At the PBEsol level, RuIrAlCu (space group P3m1) shows a bulk modulus K of 225 GPa.

In the lab, BeSe (F-43m) shows a bulk modulus of 92 GPa (zincblende). At the LDA level, zinc blende BeSe shows a bulk modulus K of 84 GPa.

At the r2SCAN+U level, LaNdFe2O6 (space group Pmc21) shows a bulk modulus K of 179 GPa.

According to r2SCAN, Hf₂GeO₆ (space group P1̄) has a bulk modulus K of 165 GPa.

According to r2SCAN, NbMo (space group Cmme) has a bulk modulus K of 219 GPa.

According to r2SCAN+rVV10, K₂Te₇ (space group P1̄) (no spin) has a bulk modulus K of 17 GPa.

According to r2SCAN, Ti3Te (space group Pm-3n) (no spin) has a bulk modulus K of 125 GPa.

At the r2SCAN+rVV10 level, Ca₃MnO₄ (space group Cmc2₁) shows a bulk modulus K of 115 GPa.

At the PBE level, LiNi2Ga (space group I4/mmm) shows a bulk modulus K of 122 GPa.

According to r2SCAN, MgNi₃B₂ (space group P6/mmm) has a bulk modulus K of 201 GPa.

According to PBEsol, L12 Pd₃Au (space group Pm3̄m) has a bulk modulus K of 198 GPa.

According to PET-OMAD-S (machine-learned potential), InAl₃As₄ (space group P4̄3m) has a bulk modulus K of 63 GPa.

At the MACE-MPA-0 (machine-learned potential) level, NbMo3N4 (space group P-6m2) shows a bulk modulus K of 394 GPa.

According to r2SCAN, LiAu₂ (space group Fd3̄m) has a bulk modulus K of 90 GPa.

According to PET-MAD-S 1.6 (machine-learned potential), AuCuGe₂ (space group P3̄m1) has a bulk modulus K of 103 GPa.

At the PBEsol level, NbMoN2 (space group Pmm2) shows a bulk modulus K of 358 GPa.

According to PBEsol, CuIr (space group P3̄m1) has a bulk modulus K of 255 GPa.

According to PBE+D3(BJ), GeSSe (space group P3m1) (-0.5% uniaxial strain along [0001]) has a bulk modulus K of 40 GPa.

At the r2SCAN level, Zr2HfC (space group P63/mmc) shows a bulk modulus K of 128 GPa.

Measurements on Hf (P63/mmc) find a bulk modulus of 108.85 GPa (298 K). According to optB88-vdW, Hf (space group Fm-3m) has a bulk modulus K of 107 GPa.

At the r2SCAN level, B₄CO₄ (space group Cc) shows a bulk modulus K of 267 GPa.

According to PBE, Ti₂ON (space group R3̄m) has a bulk modulus K of 233 GPa.

Experiment gives CsI (phase not stated) a bulk modulus of 12.6 GPa (298 K, adiabatic, from single-crystal elastic constants, ultrasonic). According to PBEsol, NaCl-type CsI has a bulk modulus K of 10 GPa.

In experiments on AlAs (zincblende, F-43m), the bulk modulus is 77 GPa. At the PET-OMAD-S (machine-learned potential) level, wurtzite AlAs (space group P63mc) shows a bulk modulus K of 70 GPa.